Calculated properties

Within r2SCAN+rVV10, Au(SeH)Se (C2/m) is found to have an optical absorption per unit volume of a small spherical particle in water between 400 and 700 nm of 11 μm²/μm³ and an optical absorption per unit volume of a small spherical particle in water between 700 and 1350 nm of 1.4 μm²/μm³.

ScHf₂Rh₃ (P4/mmm) was studied in DFT-r2SCAN, where its optical absorption per unit volume of a small spherical particle in water between 400 and 700 nm equals 20 μm²/μm³ and its optical absorption per unit volume of a small spherical particle in water between 700 and 1350 nm equals 8.0 μm²/μm³.

Within DFT-r2SCAN, Sr₂AgAu₆Ge (C2/m) is found to have an optical absorption per unit volume of a small spherical particle in water between 400 and 700 nm of 26 μm²/μm³ and an optical absorption per unit volume of a small spherical particle in water between 700 and 1350 nm of 4.6 μm²/μm³.

Ba2Pt4AgSb3 (P-4m2) was studied in DFT-r2SCAN, where its optical absorption per unit volume of a small spherical particle in water between 400 and 700 nm equals 21 μm²/μm³ and its optical absorption per unit volume of a small spherical particle in water between 700 and 1350 nm equals 8.4 μm²/μm³.

MgZrIr (Pnma) was studied in DFT-r2SCAN, where its optical absorption per unit volume of a small spherical particle in water between 400 and 700 nm equals 14 μm²/μm³ and its optical absorption per unit volume of a small spherical particle in water between 700 and 1350 nm equals 6.1 μm²/μm³.

Pd₆SnSb (P4/mmm) was studied in DFT-r2SCAN, where its optical absorption per unit volume of a small spherical particle in water between 400 and 700 nm equals 14 μm²/μm³ and its optical absorption per unit volume of a small spherical particle in water between 700 and 1350 nm equals 2.8 μm²/μm³.

SrBi₂As₂ (R3̄m) was studied in r2SCAN+rVV10, where its optical absorption per unit volume of a small spherical particle in water between 400 and 700 nm equals 11 μm²/μm³ and its optical absorption per unit volume of a small spherical particle in water between 700 and 1350 nm equals 7.3 μm²/μm³.

Within DFT-r2SCAN, Sc₃ZnN (Cmmm) is found to have an optical absorption per unit volume of a small spherical particle in water between 400 and 700 nm of 18 μm²/μm³ and an optical absorption per unit volume of a small spherical particle in water between 700 and 1350 nm of 6.2 μm²/μm³.

Sc₂HfZr (Pmm2) was studied in DFT-r2SCAN, where its optical absorption per unit volume of a small spherical particle in water between 400 and 700 nm equals 20 μm²/μm³ and its optical absorption per unit volume of a small spherical particle in water between 700 and 1350 nm equals 5.1 μm²/μm³.

Ti2Nb6Ru (C2/m) was studied in DFT-r2SCAN, where its optical absorption per unit volume of a small spherical particle in water between 400 and 700 nm equals 12 μm²/μm³ and its optical absorption per unit volume of a small spherical particle in water between 700 and 1350 nm equals 3.8 μm²/μm³.

Within DFT-r2SCAN, Pd8ZnSi2 (C2/m) is found to have an optical absorption per unit volume of a small spherical particle in water between 400 and 700 nm of 19 μm²/μm³ and an optical absorption per unit volume of a small spherical particle in water between 700 and 1350 nm of 6.1 μm²/μm³.

Within r2SCAN+rVV10, MgInBi (Pnma) is found to have an optical absorption per unit volume of a small spherical particle in water between 400 and 700 nm of 11 μm²/μm³ and an optical absorption per unit volume of a small spherical particle in water between 700 and 1350 nm of 2.9 μm²/μm³.

Within DFT-r2SCAN, ZrTi2H4 (Fd-3m) is found to have an optical absorption per unit volume of a small spherical particle in water between 400 and 700 nm of 23 μm²/μm³ and an optical absorption per unit volume of a small spherical particle in water between 700 and 1350 nm of 2.9 μm²/μm³.

Within DFT-r2SCAN, Ta₂FeCoRh₂Zn₂ (P4̄m2) is found to have an optical absorption per unit volume of a small spherical particle in water between 400 and 700 nm of 8.9 μm²/μm³ and an optical absorption per unit volume of a small spherical particle in water between 700 and 1350 nm of 4.4 μm²/μm³.

SrSn₃ (P4mm) was studied in DFT-r2SCAN, where its optical absorption per unit volume of a small spherical particle in water between 400 and 700 nm equals 13 μm²/μm³ and its optical absorption per unit volume of a small spherical particle in water between 700 and 1350 nm equals 3.0 μm²/μm³.

Within DFT-r2SCAN, BaMgIn₁₁ (C2/m) is found to have an optical absorption per unit volume of a small spherical particle in water between 400 and 700 nm of 6.5 μm²/μm³ and an optical absorption per unit volume of a small spherical particle in water between 700 and 1350 nm of 1.7 μm²/μm³.